r²SCAN run on Sc₂ZrAgO (P4/mmm, No. 123) finished: unit cell volume = 85.30 Å³, number of atoms in the cell = 5
DFT-LDA run on vacancy-ordered double perovskite rubidium hexabromotitanate(IV) finished: volume of the unit cell (36 atoms) = 1029 Å³, volume per atom = 28.58 Å³
r²SCAN run on Ti₃Ir₃Al₂ (R3m, No. 160) finished: conventional cell volume (hexagonal axes, 24 atoms) = 349.7 Å³
r²SCAN run on YZr₃F₁₅ (C2/c, No. 15) finished: unit cell volume = 1004 Å³, number of atoms in the cell = 76, volume per atom = 13.21 Å³
RPBE run on chalcopyrite-type zinc tin antimonide finished: volume of the conventional unit cell (Z = 4) = 542.6 Å³, volume per atom = 33.91 Å³
DFT-LDA run on pentacopper silicide (Cmmm, No. 65) finished: conventional cell volume = 134.9 Å³, number of atoms in the cell = 12
r²SCAN run on Mg₃NiRh₂Sn₃ (P6̄2m, No. 189) finished: unit cell volume = 158.0 Å³, number of atoms in the cell = 9
r²SCAN run on GdRuO3 (Pnma) finished: unit cell volume (Z = 4) = 234.2 Å³
r2SCAN+rVV10 run on SrInPuCl₆ (P3̄1c, No. 163) finished: cell volume V = 592.7 Å³, number of atoms in the cell = 18
MACE-MPA-0 (machine-learned potential) run on zinc monoxide (R3m, No. 160) finished: cell volume (hexagonal axes, Z = 9) = 223.5 Å³
MACE-MPA-0+D3(BJ) (machine-learned potential) run on GeSiC2 (P-6m2) finished: cell volume = 54.81 Å³, number of formula units Z = 1
r²SCAN run on Mg₃B₆C (P6/m, No. 175) finished: cell volume = 190.8 Å³, number of formula units Z = 2, volume per atom = 9.540 Å³